Computed values

Within r2SCAN, monoclinic Hf5TaC4 (space group C2/m, No. 12) is found to have a unit cell volume of 288.6 Å³, a number of formula units Z of 2 and a volume per atom of 14.43 Å³.

tetragonal HfZrCN (space group I41md, No. 109) was studied in HSE06, where its volume of the unit cell (Z = 4) equals 195.4 Å³.

Within r2SCAN, orthorhombic Ac2Ni2Sn (space group Immm, No. 71) is found to have a unit cell volume of 244.4 Å³, a number of formula units Z of 2 and a volume per atom of 24.44 Å³.

Within PBEsol, HfZrSn2O8 (space group I-4) is found to have a cell volume of 270.7 Å³ and a number of atoms in the cell of 24.